PBEsol gives BaAuAs2 [Cmcm] a volume of the unit cell of 387.5 Å³ and a number of atoms in the cell of 16.
PBE gives Al$_{7}$P$_{3}$As$_{4}$ [C2, #5] a volume of the unit cell of 625.4 Å³ and a number of formula units Z of 2.
r2SCAN gives Ag$_{2}$HgGeS$_{4}$ [I$\bar{4}$, #82] a volume of the unit cell of 371.1 Å³ and a number of atoms in the cell of 16.
rev-vdW-DF2 predicts that rock-salt zinc oxide has a volume of the unit cell of 79.90 Å³ and a number of atoms in the cell of 8.